DFT results

[r2SCAN] Ba2GaInPd6 (space group R-3): d_NN(Pd–Ga) = 2.50 angstrom, d_NN(Pd–In) = 2.70 angstrom, d_NN(Ba–Pd) = 3.27 angstrom
[r2SCAN] Cu4Se3Tl (space group P4/mmm): d_NN(Cu–Se) = 2.41 angstrom, d_NN(Tl–Se) = 3.43 angstrom
[r2SCAN] Nb3Ir5 (space group Cmmm): d_NN(Nb–Ir) = 2.71 angstrom
[r2SCAN] AmZr7O16 (space group P1): d_NN(Zr–O) = 2.03 angstrom, d_NN(Am–O) = 2.16 angstrom
[r2SCAN+rVV10] GeKPuSe4 (space group P21): d_NN(Ge–Se) = 2.33 angstrom, d_NN(Pu–Se) = 2.96 angstrom, d_NN(K–Se) = 3.32 angstrom
[r2SCAN] CoNi2Y (space group R-3m): d_NN(Co–Ni) = 2.38 angstrom, d_NN(Y–Ni) = 2.85 angstrom, d_NN(Y–Co) = 2.86 angstrom
[r2SCAN+rVV10] Cs2BaCaBr6 (space group Pmmn): d_NN(Ca–Br) = 2.83 angstrom, d_NN(Ba–Br) = 3.11 angstrom, d_NN(Cs–Br) = 3.74 angstrom
[r2SCAN+rVV10] U2ZrSe6 (space group C2/m): d_NN(Zr–Se) = 2.68 angstrom, d_NN(U–Se) = 2.82 angstrom
[r2SCAN] Co2ZnZr (space group P4/mmm): d_NN(Co–Zn) = 2.62 angstrom, d_NN(Zr–Co) = 2.62 angstrom
[r2SCAN] CuMg2Zn2 (space group Pmmn): d_NN(Cu–Zn) = 2.50 angstrom, d_NN(Mg–Cu) = 2.67 angstrom, d_NN(Mg–Zn) = 2.75 angstrom
[r2SCAN] ZrNbAs (space group I4/mmm): first-neighbor distance r(Nb–Nb) = 2.76 angstrom, d_NN(Zr–As) = 2.77 angstrom
[r2SCAN] AgGa3Sc6 (space group P21/m): d_NN(Sc–Ga) = 2.75 angstrom, d_NN(Sc–Ag) = 2.76 angstrom, first-neighbor distance r(Sc–Sc) = 2.96 angstrom
[r2SCAN+U+rVV10] Ni(HSeO3)2·4H2O (space group C2/c): d_NN(H–O) = 0.98 angstrom, d_NN(Se–O) = 1.68 angstrom, d_NN(Ni–O) = 2.01 angstrom
[r2SCAN+rVV10] Rb3Te6U2Y (space group C2/m): d_NN(Y–Te) = 3.12 angstrom, d_NN(U–Te) = 3.19 angstrom, d_NN(Rb–Te) = 3.61 angstrom
[r2SCAN] Nb5Pd2 (space group I4/mmm): d_NN(Nb–Pd) = 2.72 angstrom, first-neighbor distance r(Nb–Nb) = 2.85 angstrom
[r2SCAN+U] MnO6SbV (space group Pbcn): d_NN(V–O) = 1.68 angstrom, d_NN(Sb–O) = 1.97 angstrom, d_NN(Mn–O) = 2.11 angstrom
[r2SCAN+rVV10] SbY2Zn (space group Amm2): d_NN(Zn–Sb) = 2.80 angstrom, d_NN(Y–Zn) = 2.94 angstrom
[r2SCAN+rVV10] C8H6ClN2S2 (space group P21): d_NN(C–H) = 1.08 angstrom, d_NN(C–N) = 1.33 angstrom, first-neighbor distance r(C–C) = 1.38 angstrom, d_NN(N–S) = 1.61 angstrom, d_NN(C–Cl) = 1.73 angstrom
[r2SCAN] La4Zr3O12 (space group P-1): d_NN(Zr–O) = 2.07 angstrom, d_NN(La–O) = 2.34 angstrom
[r2SCAN] As2Ce2O2PdTi (space group P-4m2): d_NN(Ce–O) = 2.36 angstrom, d_NN(Pd–As) = 2.54 angstrom, d_NN(Ti–As) = 2.54 angstrom
[r2SCAN+U+rVV10] Cl8H2TlW (space group P-1): d_NN(H–Cl) = 1.31 angstrom, d_NN(W–Cl) = 2.29 angstrom, d_NN(Tl–Cl) = 3.43 angstrom
[r2SCAN] H4LaN12P6 (space group Aem2): d_NN(N–H) = 1.02 angstrom, d_NN(P–N) = 1.59 angstrom, d_NN(La–N) = 2.59 angstrom
[r2SCAN] Mg8Pd2Zn (space group Cm): d_NN(Mg–Pd) = 2.67 angstrom, d_NN(Mg–Zn) = 2.74 angstrom
[r2SCAN] CoSc2Zn (space group Cmcm): d_NN(Sc–Co) = 2.77 angstrom, d_NN(Sc–Zn) = 2.78 angstrom
[r2SCAN] N6Na3TiU2 (space group C2/m): d_NN(Ti–N) = 2.15 angstrom, d_NN(U–N) = 2.21 angstrom, d_NN(Na–N) = 2.55 angstrom
[r2SCAN] LaMgZn11 (space group C2/m): first-neighbor distance r(Zn–Zn) = 2.56 angstrom, d_NN(Mg–Zn) = 2.64 angstrom, d_NN(La–Zn) = 3.20 angstrom
[r2SCAN+rVV10] AsBrTe (space group P3m1): d_NN(As–Te) = 2.77 angstrom, d_NN(As–Br) = 2.90 angstrom
[r2SCAN] Ni2Si3Zr (space group I4/mmm): d_NN(Ni–Si) = 2.21 angstrom, d_NN(Zr–Si) = 2.88 angstrom
[r2SCAN+rVV10] C20H12B2Br2 (space group P21/c): d_NN(C–H) = 1.08 angstrom, first-neighbor distance r(C–C) = 1.37 angstrom, d_NN(C–B) = 1.54 angstrom, d_NN(B–Br) = 1.95 angstrom
[r2SCAN] Cu6ScTi2 (space group R-3m): first-neighbor distance r(Cu–Cu) = 2.44 angstrom, first-neighbor distance r(Ti–Ti) = 2.48 angstrom, d_NN(Sc–Ti) = 2.74 angstrom
[r2SCAN+U] NiRhTeO6 (space group P42nm): d_NN(Te–O) = 1.94 angstrom, d_NN(Rh–O) = 1.96 angstrom, d_NN(Ni–O) = 2.00 angstrom
[r2SCAN] CrS6Ti2Zr (space group R3): d_NN(Cr–S) = 2.42 angstrom, d_NN(Ti–S) = 2.47 angstrom, d_NN(Zr–S) = 2.56 angstrom